Computed values

beta-Li3TaO4 [C2/c] by r²SCAN → incompressibility 102 GPa
Cu(HSeO3)2·2H2O [P21/c] by r²SCAN+rVV10 → incompressibility 32 GPa
Mo4Ta3Ti2 [P-3m1] by r²SCAN → incompressibility 201 GPa
RuCrTa6 [I4/mmm] by MACE-MPA-0 (machine-learned potential) → incompressibility 268 GPa
Ag4Cu2Y3 [C2/m] by r²SCAN → incompressibility 73 GPa
ordered In0.4Al0.6P0.8Sb0.2 [Imm2], on the lattice of In2Al3As4Sb by GGA-PBEsol → incompressibility 47 GPa
SnZnTi2 [I4/mmm] by MACE-MPA-0 (machine-learned potential) → incompressibility 114 GPa
MnGaP2O8 [C2] by PET-OMat-S (machine-learned potential) → incompressibility 20 GPa
Al8NiTi2 [P4/mmm] by GGA-PBEsol → incompressibility 115 GPa
AlCsH5As3O12 [Cc] by r²SCAN → incompressibility 41 GPa
Ga2Ru [Fddd] by r²SCAN → incompressibility 180 GPa
ZnPdSrSi2 [I-4m2] by r²SCAN → incompressibility 92 GPa
TiVO4F·H2O [P1] by r²SCAN+D4 → incompressibility 48 GPa
ZrV5 [Cmmm] by GGA-PBEsol → incompressibility 160 GPa
TaCo2B [P21/c] by r²SCAN → incompressibility 266 GPa
CrFeSr2AsO3 [P4/nmm] by r²SCAN → incompressibility 97 GPa
AlMn6Ge [C2/m] by r²SCAN → incompressibility 76 GPa
ScYLa2 [Pmmm] by r²SCAN → incompressibility 34 GPa
YAl [Cmcm] by r²SCAN → incompressibility 64 GPa
Ca4Sn3Ge [Pmm2] by GGA-PBEsol → incompressibility 44 GPa
TiMoC2 [R-3m] by r²SCAN → incompressibility 310 GPa
TaTi [P2_1/m] by r²SCAN → incompressibility 146 GPa
ordered Zr0.75Ti0.25As [P3m1] by r²SCAN → incompressibility 126 GPa
Zn4AuAg2 [Cmmm] by r²SCAN → incompressibility 103 GPa
CdFr4P2 [R-3m] by PET-MAD-S 1.6 (machine-learned potential) → incompressibility 17 GPa
MgSiTe3 [P-1] by r²SCAN+rVV10 → incompressibility 33 GPa
Mn2NiCo [P-6m2] by GGA-PBEsol → incompressibility 292 GPa
NiGe2O6 [P4_2/mnm] by r²SCAN+U → incompressibility 250 GPa
Bi3Se2S2 [C2/m] by GGA-PBEsol → incompressibility 38 GPa
Ga8Pd3La3 [Immm] by r²SCAN → incompressibility 90 GPa
ZnAg2Ba2O2S2 [I4/mmm] by SevenNet-0+D3(BJ) (machine-learned potential) → incompressibility 67 GPa
PbSrSe2 [R-3m] by SevenNet-0 (machine-learned potential) → incompressibility 41 GPa